r2SCAN+rVV10 run on cubic YMg(100) deposited on cubic LuPd(100) finished: work of interfacial separation = 2.92 J/m2, d_min (film–substrate) = 2.70 Å, Φ(YMg) − Φ(LuPd) = -1.51 eV